Calculated properties

r²SCAN+U predicts that O₄VW [I4₁md] has a cell volume of 262.1 Å³ and a number of formula units Z of 4.
PET-OMAD-S (machine-learned potential) predicts that Ge₂Sc₂Te₇ [C2/m] has a volume of the unit cell of 745.8 Å³ and a number of formula units Z of 2.
DFT-PBE predicts that O₆SnSr₂Zr [I4/m] has a unit-cell volume of 278.7 Å³ and a number of atoms in the cell of 20.
DFT-PBE predicts that AuDyInPt [P4₂/mmc] has a unit-cell volume (8 atoms) of 164.4 Å³ and a volume per atom of 20.55 Å³.
rVV10 gives AsClSe [P6₃mc] a unit cell volume (Z = 2) of 148.3 Å³.
PET-OMat-S (machine-learned potential) predicts that elemental iron (Fe) [I4/mmm] (remark: doubtful) has a unit cell volume (2 atoms) of 20.66 Å³.
PET-OMat-S (machine-learned potential) predicts that TiSi4C5 [P3m1] has a volume of the unit cell (Z = 1) of 110.6 Å³.
r²SCAN+rVV10 gives AsO₃Tl [R3̄] a volume of the conventional unit cell (hexagonal axes) of 468.9 Å³ and a number of formula units Z of 6.